DFT results

crystal  symmetry  theory  remark  result
S4SiSn2  #14  r2SCAN+rVV10  -  net magnetic moment 0.00 μB/formula unit
FeGeTa  #189  r²SCAN  -  total spin moment 0.00 μB per formula unit
Pt3In7  Im-3m  r²SCAN  -  total spin moment 0.00 μB per formula unit
GeO4PdRb2  #86  r²SCAN  -  magnetic moment per formula unit 0.00 μB
Ga4Sc3Y2  #14  r²SCAN  -  magnetic moment 0.00 μB per formula unit
YTi2O5  Pmn21  r2SCAN+U  -  magnetic moment 0.00 μB per formula unit
CrOS2Sc  #62  r²SCAN  -  magnetic moment 0.00 μB/formula unit
B2Bi2O3Te3  #150  r2SCAN+rVV10  -  net magnetic moment 0.00 μB per formula unit
H4Na2O7Te2  #2  r2SCAN+rVV10  -  total magnetic moment per formula unit 0.00 μB
Sr4InAs3Te  Pbam  r2SCAN+rVV10  -  total magnetic moment 0.00 μB/formula unit
AuPd2Sc5  #140  r²SCAN  -  net moment 0.52 μB/formula unit
TiBrClI  P21/m  HSE06+D3(BJ)  doubtful: the cell's symmetry or starting geometry may have kept it from a lower structure  total magnetic moment 0.25 μB per formula unit